Computed values

Q: What does r2SCAN meta-GGA give for silicon calcium magnesium boron oxynitride glass (Ca/(Si+Ca+Mg+B) = 0.18, Mg/(Si+Ca+Mg+B) = 0.15, B/(Si+Ca+Mg+B) = 0.08, N/(N+O) = 0.58) (remark: a learned potential made the glass)?
A: The static dielectric constant is 9.716.

Q: What does r2SCAN meta-GGA give for Ga8Pd4Sr (space group I4/mmm)?
A: The R(450 nm) is 62 %, the R(550 nm) is 63 %, the R(633 nm) is 62 % and the R(650 nm) is 61 %.

Task: estimate the r2SCAN+U result for AlFeTeO6 (space group P-31c).
Answer: Te 5p orbital occupancy per atom 1.2, tellurium 5p band centre (filled states only, valence band top at zero) -5.42 eV, O 2p orbital occupancy per atom 5.1 and oxygen 2p band centre (filled states only, valence band top at zero) -2.68 eV

Task: estimate the r2SCAN meta-GGA result for BaNb3O7N (space group Cm).
Answer: G-modulus 39.0 GPa, Young's modulus (Y) 106 GPa, Poisson ratio 0.35, crystallographic density D_x 5.02 g/cm³, bulk modulus of elasticity 116 GPa and A^U 0.81

Task: estimate the HSE06 + SOC result for Zn0.5Cd0.5S/Hg0.375Zn0.625S on ZnSe(001).
Answer: conduction-band edge of Hg0.375Zn0.625S above that of Zn0.5Cd0.5S -0.425 eV, valence-band edge of Zn0.5Cd0.5S above that of Hg0.375Zn0.625S -0.309 eV, calculated energy gap of Zn0.5Cd0.5S 2.570 eV and calculated energy gap of Hg0.375Zn0.625S 1.836 eV

Task: estimate the r2SCAN+rVV10 result for C8H6N6NiZn (space group C2/c) (remark: without LO-TO splitting).
Answer: highest phonon wavenumber at q = 0 (without LO–TO splitting) 3119 cm^-1

Task: estimate the r2SCAN+rVV10 with HSE06 band edges result for the cubic PbF2 (111)/hexagonal CdSe (10-10) heterojunction.
Answer: valence-band edge of PbF2 above that of CdSe -1.74 eV and conduction-band edge of PbF2 above that of CdSe 2.23 eV

Task: estimate the r2SCAN meta-GGA result for dipotassium cyanurate (K2C3O3N3H) (space group Cmcm).
Answer: mean Bader charge on potassium atoms 0.88 e, mean Bader charge on carbon atoms 1.89 e, mean Bader charge on oxygen atoms -1.32 e, mean Bader charge on nitrogen atoms -1.33 e and mean Bader charge on hydrogen atoms 0.52 e

Task: estimate the HSE06 + SOC result for Sn5Se7 (space group C2/m).
Answer: S (undoped, highest-σ direction, 600 K) 15 uV/K and S (undoped, highest-σ direction, 900 K) 26 uV/K

Task: estimate the r2SCAN meta-GGA result for SnIrNp (space group P-62m).
Answer: calculated bandgap 0.00 eV

Q: What does HSE06 hybrid DFT give for Mg2VO5B (space group Pbam)?
A: The electronic part of the relative permittivity (ε_el) is 3.35, the refractive index is 1.83, the birefringence Δn is 0.108, the reflectance R (hν < E_g) is 0.086 and the optical polarizability is 8.96 Å³ per formula unit.

Task: estimate the r2SCAN meta-GGA result for a neutral Ge vacancy in IrGe (space group Pnma) (Ge-rich) (remark: ends as Ir on Ge's site beside a vacancy of Ir).
Answer: formation energy before relaxation 3.47 eV and ΔM_tot 0.0 μ_B

Q: What does r2SCAN meta-GGA give for magnesium indium sulfide (MgIn2S4) (space group Fd-3m) (remark: without LO-TO splitting)?
A: The highest phonon wavenumber at q = 0 (without LO–TO splitting) is 354 cm^-1.

Q: What does r2SCAN meta-GGA give for In3Pd2Ti3 (space group P-62m)?
A: The V/N is 18.1 A^3/atom.

Q: What does HSE06 hybrid DFT give for SnWMo2O8 (space group Cm)?
A: The calculated bandgap is 2.25 eV.

Q: What does r2SCAN meta-GGA give for CoHf4C2 (space group Cmcm)?
A: The N(E_F) including spin-orbit coupling is 0.35 per eV per atom and the cohesion energy calculated with SO coupling is 6.99 eV atom⁻¹.